Q: What does r²SCAN+rVV10 give for C8H16CuN8Ni [No. 2]?
A: The E above hull is 163 meV atom⁻¹, the cohesive energy is 4.38 eV/atom and the D_calc is 1.83 g/cc.

Task: estimate the DFT (LDA) result for Br5MoNa2O [No. 107] (remark: not the ground state).
Answer: largest on-site spin moment 0.844 Bohr magnetons

Q: What does DFT (r2SCAN) give for Au3Mg3Sr [No. 176]?
A: The zz component of the Sr electric-field-gradient tensor in its principal axis system is 1.79 ×10²¹ V/m², the strontium electric field gradient (EFG) asymmetry parameter is 0.00, the magnitude of the Sr quadrupole coupling constant is 13.2 MHz, the highest zero-field quadrupole resonance frequency of the Sr nuclei is 2.20 MHz, the zz component of the Mg electric-field-gradient tensor in its principal axis system is 1.43 ×10²¹ V/m² and the magnesium electric field gradient (EFG) asymmetry parameter is 0.18.

Task: estimate the r²SCAN + SOC result for C5H5BO4 [P21/c].
Answer: spin-splitting energy ΔE (VB) 0.00 meV, α (VB spin splitting) 0.00 eV Å, spin splitting of the conduction band 0.00 meV and conduction band spin splitting parameter αc 0.00 eV Å